crystal  symmetry  case  functional  remark  activation barrier Ea for dissociative adsorption of H2(g) calculated with the r2SCAN functional [eV]  r2SCAN activation energy for dissociation of adsorbed H2 [eV]  transition-state energy ETS for dissociative adsorption of H2 (r²SCAN) [eV]  EFS(H2 dissociation, adjacent fragments, r²SCAN) [eV]
HfTaO3N  P21  (100) surface  r²SCAN  on (100), next to Hf and O  0.15  0.42  0.15  -0.06